DFT results

Crystal; Space group; Case; Method; Result
Mg2Cd2Zn2Te5Se; C2; -; r²SCAN; static dielectric constant 10
RhRuV; P3m1; -; r²SCAN; "real relative permittivity (n² − k²) at 633 nm 11; imaginary part of the dielectric function at 633 nm 52"
BiAsSe3; Pnma; -; optB86b-vdW; "mass density 6.55 g cm⁻³; energy above the convex hull of competing phases 38 meV/atom"
PaCr2AgO8; I-4m2; -; r²SCAN; "Vzz at the Ag nucleus 1.91 ×10²¹ V/m²; (Vxx − Vyy)/Vzz at the Ag site 0.00"
Sc5PTe4; R-3m; -; r2SCAN+rVV10; bulk elastic modulus 74 GPa
rhombohedral aluminium carbide; -; aluminum-site vacancy, site 6c at 0 0 0.29, in the growth that favours it most; r2SCAN with HSE06 band edges; midgap formation energy 3.21 eV
Ag2SmGe2; I4/mmm; -; r²SCAN; "imaginary part of the interband dielectric function at 3 eV 12; imaginary part of the interband dielectric function at 5 eV 9.1"
CoMn2S2O4; Cm; +1.6% uniaxial strain along [010], other dimensions held; LDA; magnetization M 0.6 μ_B/atom
RhSF; P3m1; phosphorus dopant on a sulfur site; r2SCAN+rVV10 with HSE06 band edges; "zero-phonon energy for hole capture at a centre of charge -1 1.07 eV; reorganisation energy λ for hole capture by a centre of charge -1 0.37 eV; mean energy of the phonons coupled to hole capture by a centre of charge -1 28 meV; HR factor S, lower limit (h⁺ capture, charge state -1) 13.5; ΔEb (classical, nonradiative hole capture, q = -1) 0.33 eV; PL band maximum ħω_max for radiative capture of a VBM hole in charge state -1 0.70 eV"
ordered Cu2ZrTe0.5S2.5; Cm; -; r²SCAN; formation energy -1.0 eV per atom
SnZnCuO4; Imma; at 600 K; r²SCAN; "κ_lat (a axis) 8.7 W m⁻¹ K⁻¹; κL,b 10 W m⁻¹ K⁻¹; lattice part of the thermal conductivity along c 6.6 W m⁻¹ K⁻¹"
ScZnNaCl6; P-31c; -; r2SCAN + spin-orbit coupling; "valence-band spin splitting 0.00 meV; spin-splitting parameter α of the valence band 0.00 eV Å; conduction band spin-splitting energy 0.00 meV; conduction band spin splitting parameter αc 0.00 eV Å"